DFT results

Within GGA-PBEsol, MgCdZn5O7 [R3m] is found to have a unit cell volume (hexagonal axes) of 517.8 Å³ and a number of atoms in the cell of 42.

LiSbS [P21/m] was studied in vdW-DF3-opt2, where its volume of the unit cell equals 138.4 Å³ and its number of atoms in the cell equals 6.

TiSi<sub>2</sub>C<sub>3</sub> [Pmm2] was studied in MS-B86bl, where its unit cell volume equals 136.9 Å³, its number of atoms in the cell equals 12 and its volume per atom equals 11.41 Å³.

Ni2In-type MnPtGa was studied in r²SCAN, where its unit cell volume (Z = 2) equals 90.48 Å³.

ScGeBi3Te7 [P3m1] was studied in rev-vdW-DF2, where its volume of the unit cell (12 atoms) equals 389.1 Å³.

matlockite-type BaFCl was studied in GGA-PBE, where its unit cell volume equals 145.0 Å³ and its number of formula units Z equals 2.

Bi<sub>2</sub>Te<sub>2</sub>Se [C2/m] was studied in SevenNet-0+D3(BJ) (machine-learned potential), where its unit cell volume equals 316.6 Å³ and its number of atoms in the cell equals 10.

Within r²SCAN, Sr<sub>3</sub>Ga<sub>3</sub>Ge<sub>2</sub>NbO<sub>14</sub> [P321] is found to have a volume of the unit cell (23 atoms) of 313.8 Å³ and a volume per atom of 13.64 Å³.